Computed values

Calculations on UNiB4 in I4/mmm, No. 139 with DFT (r2SCAN) yield an electric field gradient V_zz at Ni of -2.53 ×10²¹ V/m², an asymmetry parameter η of the Ni EFG tensor of 0.22, a magnitude of e²qQ/h at the Ni site of 9.92 MHz and a maximum nickel nuclear quadrupole resonance (NQR) frequency of 5.00 MHz. With DFT (r2SCAN), we obtain for Cm2O2(CN2) in P-3m1 an electric field gradient V_zz at C of -4.10 ×10²¹ V/m², an asymmetry parameter η of the C EFG tensor of 0.00, an electric field gradient V_zz at O of -0.52 ×10²¹ V/m², an asymmetry parameter η of the O EFG tensor of 0.06, a magnitude of e²qQ/h at the O site of 0.324 MHz and a maximum oxygen nuclear quadrupole resonance (NQR) frequency of 0.097 MHz. With DFT (r2SCAN), we obtain for Sc2RhGa in P4/mmm, No. 123 an electric field gradient V_zz at Sc of -0.16 ×10²¹ V/m², an asymmetry parameter η of the Sc EFG tensor of 0.00, a magnitude of e²qQ/h at the Sc site of 0.833 MHz, a maximum scandium nuclear quadrupole resonance (NQR) frequency of 0.179 MHz, an electric field gradient V_zz at Rh of -2.03 ×10²¹ V/m² and an asymmetry parameter η of the Rh EFG tensor of 0.00. With DFT (r2SCAN), we obtain for Hf5TiC6 in C2/m, No. 12 an electric field gradient V_zz at Ti of 0.04 ×10²¹ V/m², an asymmetry parameter η of the Ti EFG tensor of 0.72, a magnitude of e²qQ/h at the Ti site of 0.263 MHz and a maximum titanium nuclear quadrupole resonance (NQR) frequency of 0.053 MHz. Calculations on L12 MnNi3 in Pm-3m with DFT (r2SCAN) yield an electric field gradient V_zz at Mn of 0.00 ×10²¹ V/m², an electric field gradient V_zz at Ni of 1.02 ×10²¹ V/m², an asymmetry parameter η of the Ni EFG tensor of 0.00, a magnitude of e²qQ/h at the Ni site of 4.01 MHz and a maximum nickel nuclear quadrupole resonance (NQR) frequency of 2.01 MHz. Calculations on Tl4NpO5 in I4/m with r²SCAN+U yield an electric field gradient V_zz at Tl of 7.54 ×10²¹ V/m² and an asymmetry parameter η of the Tl EFG tensor of 0.68. Calculations on Rb3LiTl2F9 in P-3m1, No. 164 with DFT (r2SCAN) yield an electric field gradient V_zz at Li of -0.01 ×10²¹ V/m², an electric field gradient V_zz at Tl of -0.12 ×10²¹ V/m² and an asymmetry parameter η of the Tl EFG tensor of 0.00. Calculations on ScHfPd4 in C2/m with DFT (r2SCAN) yield an electric field gradient V_zz at Sc of 0.63 ×10²¹ V/m², an asymmetry parameter η of the Sc EFG tensor of 0.42, a magnitude of e²qQ/h at the Sc site of 3.34 MHz, a maximum scandium nuclear quadrupole resonance (NQR) frequency of 0.702 MHz, an electric field gradient V_zz at Hf of -6.09 ×10²¹ V/m² and an asymmetry parameter η of the Hf EFG tensor of 0.24. With r²SCAN+rVV10, we obtain for CaPbGeBr6 in P-31c an electric field gradient V_zz at Ge of 0.27 ×10²¹ V/m², an asymmetry parameter η of the Ge EFG tensor of 0.00, a magnitude of e²qQ/h at the Ge site of 1.30 MHz, a maximum germanium nuclear quadrupole resonance (NQR) frequency of 0.217 MHz, an electric field gradient V_zz at Br of 18.2 ×10²¹ V/m² and an asymmetry parameter η of the Br EFG tensor of 0.88. With DFT (r2SCAN), we obtain for Sc4SiCSb in Cmcm, No. 63 an electric field gradient V_zz at Si of -1.67 ×10²¹ V/m², an asymmetry parameter η of the Si EFG tensor of 0.03, an electric field gradient V_zz at C of 0.71 ×10²¹ V/m², an asymmetry parameter η of the C EFG tensor of 0.02, an electric field gradient V_zz at Sb of -7.28 ×10²¹ V/m² and an asymmetry parameter η of the Sb EFG tensor of 0.17. Calculations on BaGaGe in P-6m2, No. 187 with DFT (r2SCAN) yield an electric field gradient V_zz at Ba of -0.09 ×10²¹ V/m², an asymmetry parameter η of the Ba EFG tensor of 0.00, a magnitude of e²qQ/h at the Ba site of 0.532 MHz, a maximum barium nuclear quadrupole resonance (NQR) frequency of 0.266 MHz, an electric field gradient V_zz at Ga of -1.54 ×10²¹ V/m² and an asymmetry parameter η of the Ga EFG tensor of 0.00. With DFT (r2SCAN), we obtain for YSF in C2/m an electric field gradient V_zz at Y of -1.96 ×10²¹ V/m², an asymmetry parameter η of the Y EFG tensor of 0.55, an electric field gradient V_zz at S of -1.29 ×10²¹ V/m², an asymmetry parameter η of the S EFG tensor of 0.39, a magnitude of e²qQ/h at the S site of 2.17 MHz and a maximum sulfur nuclear quadrupole resonance (NQR) frequency of 1.11 MHz. Calculations on TiTa2Nb6 in C2/m, No. 12 with DFT (r2SCAN) yield an electric field gradient V_zz at Ti of 0.67 ×10²¹ V/m², an asymmetry parameter η of the Ti EFG tensor of 0.91, a magnitude of e²qQ/h at the Ti site of 4.00 MHz, a maximum titanium nuclear quadrupole resonance (NQR) frequency of 0.781 MHz, an electric field gradient V_zz at Ta of 1.74 ×10²¹ V/m² and an asymmetry parameter η of the Ta EFG tensor of 0.45. Calculations on Ba3Pd2 in R-3c, No. 167 with DFT (r2SCAN) yield an electric field gradient V_zz at Ba of 6.30 ×10²¹ V/m², an asymmetry parameter η of the Ba EFG tensor of 0.84, a magnitude of e²qQ/h at the Ba site of 36.0 MHz, a maximum barium nuclear quadrupole resonance (NQR) frequency of 20.0 MHz, an electric field gradient V_zz at Pd of -2.00 ×10²¹ V/m² and an asymmetry parameter η of the Pd EFG tensor of 0.00. With r²SCAN+rVV10, we obtain for ZnAuTe2 in I-42d, No. 122 an electric field gradient V_zz at Zn of -0.26 ×10²¹ V/m², an asymmetry parameter η of the Zn EFG tensor of 0.00, a magnitude of e²qQ/h at the Zn site of 0.771 MHz, a maximum zinc nuclear quadrupole resonance (NQR) frequency of 0.231 MHz, an electric field gradient V_zz at Te of 7.94 ×10²¹ V/m² and an asymmetry parameter η of the Te EFG tensor of 0.65. With r²SCAN+rVV10, we obtain for Na4Y3InSe8 in R-3m an electric field gradient V_zz at Y of 1.05 ×10²¹ V/m², an asymmetry parameter η of the Y EFG tensor of 0.18, an electric field gradient V_zz at In of -0.64 ×10²¹ V/m², an asymmetry parameter η of the In EFG tensor of 0.00, a magnitude of e²qQ/h at the In site of 11.9 MHz and a maximum indium nuclear quadrupole resonance (NQR) frequency of 1.98 MHz. Calculations on Zn(NH3)2(NH2)Br in P21/c with r²SCAN+rVV10 yield an electric field gradient V_zz at Zn of -6.59 ×10²¹ V/m², an asymmetry parameter η of the Zn EFG tensor of 0.26, a magnitude of e²qQ/h at the Zn site of 19.4 MHz, a maximum zinc nuclear quadrupole resonance (NQR) frequency of 5.76 MHz, an electric field gradient V_zz at Br of -3.07 ×10²¹ V/m² and an asymmetry parameter η of the Br EFG tensor of 0.56. Calculations on CuInTi4Se8 in R3m, No. 160 with DFT (r2SCAN) yield an electric field gradient V_zz at Cu of 0.39 ×10²¹ V/m², an asymmetry parameter η of the Cu EFG tensor of 0.00, a magnitude of e²qQ/h at the Cu site of 2.09 MHz, a maximum copper nuclear quadrupole resonance (NQR) frequency of 1.05 MHz, an electric field gradient V_zz at In of -4.02 ×10²¹ V/m² and an asymmetry parameter η of the In EFG tensor of 0.00. With r²SCAN+U, we obtain for La2CoSnO6 in C2/m an electric field gradient V_zz at La of -14.5 ×10²¹ V/m², an asymmetry parameter η of the La EFG tensor of 0.72, a magnitude of e²qQ/h at the La site of 72.2 MHz, a maximum lanthanum nuclear quadrupole resonance (NQR) frequency of 14.6 MHz, an electric field gradient V_zz at Co of 9.68 ×10²¹ V/m² and an asymmetry parameter η of the Co EFG tensor of 0.53. With r²SCAN+rVV10, we obtain for C15H13CdN3O5S in P-1 an electric field gradient V_zz at Cd of 9.93 ×10²¹ V/m², an asymmetry parameter η of the Cd EFG tensor of 0.37, an electric field gradient V_zz at S of -1.52 ×10²¹ V/m², an asymmetry parameter η of the S EFG tensor of 0.81, a magnitude of e²qQ/h at the S site of 2.55 MHz and a maximum sulfur nuclear quadrupole resonance (NQR) frequency of 1.41 MHz. With r²SCAN+U+rVV10, we obtain for NH4NiPO4·6H2O in Pmn21 an electric field gradient V_zz at N of -0.63 ×10²¹ V/m², an asymmetry parameter η of the N EFG tensor of 0.84, a magnitude of e²qQ/h at the N site of 0.310 MHz, a maximum nitrogen nuclear quadrupole resonance (NQR) frequency of 0.298 MHz, an electric field gradient V_zz at Ni of 2.55 ×10²¹ V/m² and an asymmetry parameter η of the Ni EFG tensor of 0.09. With DFT (r2SCAN), we obtain for Ba9Zn4N in I4/m, No. 87 an electric field gradient V_zz at Zn of 1.09 ×10²¹ V/m², an asymmetry parameter η of the Zn EFG tensor of 0.95, a magnitude of e²qQ/h at the Zn site of 3.21 MHz, a maximum zinc nuclear quadrupole resonance (NQR) frequency of 0.857 MHz, an electric field gradient V_zz at N of 0.89 ×10²¹ V/m² and an asymmetry parameter η of the N EFG tensor of 0.00. With DFT (r2SCAN), we obtain for La5Ni2Cu in I4/mcm an electric field gradient V_zz at Ni of -5.01 ×10²¹ V/m², an asymmetry parameter η of the Ni EFG tensor of 0.12, a magnitude of e²qQ/h at the Ni site of 19.6 MHz, a maximum nickel nuclear quadrupole resonance (NQR) frequency of 9.83 MHz, an electric field gradient V_zz at Cu of 0.74 ×10²¹ V/m² and an asymmetry parameter η of the Cu EFG tensor of 0.00. Calculations on Au4Zn5Al in C2/m, No. 12 with DFT (r2SCAN) yield an electric field gradient V_zz at Al of 0.87 ×10²¹ V/m², an asymmetry parameter η of the Al EFG tensor of 0.73, a magnitude of e²qQ/h at the Al site of 3.07 MHz and a maximum aluminum nuclear quadrupole resonance (NQR) frequency of 0.849 MHz.